Simulation summary

Compound	Space group	Method	Result
Ta4WVC6	P3m1	PBE	unit-cell volume (Z = 1) 128.8 Å³; volume per atom 10.74 Å³
SnZnO	Pm, No. 6	r²SCAN+rVV10	unit-cell volume (30 atoms) 599.7 Å³
ordered CdSe$_{0.5}$Te$_{0.5}$	P$\bar{4}$m2, No. 115	PET-MAD-S 1.6 (machine-learned potential)	unit cell volume (4 atoms) 128.0 Å³
PbSiGe$_2$	Amm2, No. 38	PET-OMat-S (machine-learned potential)	unit cell volume (Z = 4) 435.9 Å³; volume per atom 27.24 Å³
InAgCs$_2$I$_6$	Fm$\bar{3}$m, No. 225	PBE	volume of the unit cell 1740 Å³; number of atoms in the cell 40
Ga5As4Sb	R3m	PBE	cell volume (hexagonal axes) 749.6 Å³; number of formula units Z 3
Ni$_6$ZnO$_8$	Cmmm, No. 65	r²SCAN+U	unit-cell volume 288.0 Å³; number of formula units Z 2; volume per atom 9.600 Å³
Cu$_3$AsS$_4$	P$\bar{4}$3m, No. 215	r2SCAN	unit cell volume 181.3 Å³; number of atoms in the cell 8
Li2Ag2SiSe4	Pban	r2SCAN	unit cell volume (18 atoms) 474.7 Å³; volume per atom 26.37 Å³
Cu2AuSn	F-43m	PET-OMat-S (machine-learned potential)	cell volume 264.3 Å³; number of formula units Z 4
In$_4$P$_2$NSb	Pmm2, No. 25	r2SCAN	conventional cell volume (Z = 1) 197.3 Å³
Sn$_2$Pt$_3$	Cmcm, No. 63	r2SCAN	volume of the unit cell (20 atoms) 378.4 Å³
Mn$_4$GaGeW$_2$O$_{12}$	P$\bar{1}$, No. 2	r²SCAN+U	unit-cell volume (Z = 1) 209.8 Å³; volume per atom 10.49 Å³
CuVSi$_2$	I4/mmm, No. 139	r2SCAN	unit cell volume (8 atoms) 97.92 Å³
ordered In$_{0.5}$Ga$_{0.5}$As	P3m1, No. 156	PET-OMat-S (machine-learned potential)	unit cell volume (4 atoms) 107.1 Å³
GaZnV	P4/nmm, No. 129	r2SCAN	volume of the unit cell 87.84 Å³; number of atoms in the cell 6
AuKRb$_2$O$_2$	Pnnm, No. 58	r²SCAN+rVV10	unit cell volume 279.0 Å³; number of formula units Z 2; volume per atom 23.25 Å³
Pt$_4$NbCa$_2$Ge$_3$	P$\bar{4}$m2, No. 115	r2SCAN	cell volume V (Z = 1) 188.2 Å³
Ta3P5	Cmcm	PBEsol	unit cell volume (32 atoms) 547.9 Å³
GaZr$_2$	I4/mcm, No. 140	LDA	unit-cell volume 229.8 Å³; number of atoms in the cell 12
Cs2CaSnO4	I-4	r2SCAN	unit cell volume 356.0 Å³; number of atoms in the cell 16
Li4Cl3F	Pm-3m	PBEsol	volume of the conventional unit cell 116.3 Å³; number of formula units Z 1; volume per atom 14.54 Å³
Mg$_2$BaSi$_2$	I4/mmm, No. 139	vdW-DF	conventional cell volume 249.9 Å³; number of formula units Z 2; volume per atom 24.99 Å³
BiSbS$_4$	P$\bar{6}$m2, No. 187	PBE+D3(BJ)	cell volume V 135.5 Å³; number of formula units Z 1
AlInN$_2$	P3m1, No. 156	PBEsol	cell volume V 51.61 Å³; number of formula units Z 1; volume per atom 12.90 Å³
Ba$_2$NBr	R$\bar{3}$m, No. 166	PBE+D3(BJ)	unit cell volume (hexagonal axes, 12 atoms) 348.9 Å³
Co$_4$Cr$_3$N$_2$	P6$_3$/mmc, No. 194	PBE	unit cell volume 176.4 Å³; number of atoms in the cell 18
AgCuIr$_2$Y$_4$	P4/mmm, No. 123	r2SCAN	unit cell volume 166.9 Å³; number of atoms in the cell 8; volume per atom 20.86 Å³
In$_5$AlNi$_2$Ir$_4$	I4/mmm, No. 139	LDA	cell volume (24 atoms) 365.1 Å³
InBe$_2$N$_2$Cl	P$\bar{6}$m2, No. 187	PET-MAD-S 1.6+D3(BJ) (machine-learned potential)	unit cell volume 65.71 Å³; number of atoms in the cell 6
Al$_{16}$YBa$_7$O$_{32}$	P1, No. 1	r²SCAN0	cell volume (56 atoms) 810.3 Å³; volume per atom 14.47 Å³
Ti$_3$Ta$_2$ZrGe$_2$Si	Amm2, No. 38	r2SCAN	volume of the unit cell (18 atoms) 299.2 Å³